First-principles data

## cubic Cs2I6Nb (Fm-3m)
PBEsol results
unit cell volume (36 atoms): 1460 Å³

## tetragonal Ca2Pd2Sc (P4/mbm)
r²SCAN results
unit cell volume (10 atoms): 232.2 Å³
volume per atom: 23.22 Å³

## hexagonal Au3Ni2Ti3 (P-62m)
r2SCAN+rVV10 results
unit cell volume: 120.1 Å³
number of formula units Z: 1

## L10 PdPt (P4/mmm)
EAM (force field) results
unit cell volume: 29.49 Å³
number of atoms in the cell: 2
volume per atom: 14.75 Å³

## trigonal FeMoPSb (P3m1)
MACE-MPA-0 (machine-learned potential) results
unit cell volume (Z = 1): 62.53 Å³
volume per atom: 15.63 Å³

## cubic ordered Zr0.25Ti0.75C (Pm-3m)
r²SCAN results
unit cell volume (8 atoms): 87.60 Å³

## orthorhombic Ga2La5Ni (Fmmm)
r²SCAN results
unit cell volume: 1817 Å³
number of atoms in the cell: 64

## triclinic sodium manganese pyrophosphate (P1)
r2SCAN+U results
unit cell volume (Z = 4): 606.2 Å³

## orthorhombic alumina (Pbca)
r²SCAN results
unit cell volume: 336.4 Å³
number of formula units Z: 8
volume per atom: 8.410 Å³

## rhombohedral Ag4CaPSb (R3m)
PBE results
unit cell volume (hexagonal axes): 443.7 Å³
number of formula units Z: 3

## rhombohedral Hg2SSe3Zn2 (R3m)
r2SCAN+rVV10 results
unit cell volume (hexagonal axes): 593.4 Å³
number of formula units Z: 3

## monoclinic BaIn2O4 (P21/m)
r²SCAN results
unit cell volume (Z = 2): 221.1 Å³

## tetragonal Fe6NiRh (P4/mmm)
r²SCAN results
unit cell volume: 96.80 Å³
number of formula units Z: 1

## YS2 (C2/m)
PBEsol results
unit cell volume: 265.6 Å³
number of atoms in the cell: 12
volume per atom: 22.14 Å³

## Ir4Ga3Si (P4/mmm)
PET-OMat-S (machine-learned potential) results
unit cell volume (8 atoms): 113.5 Å³

## orthorhombic ordered Hg0.5Zn0.5F2 (Cmmm)
r²SCAN results
unit cell volume (12 atoms): 168.2 Å³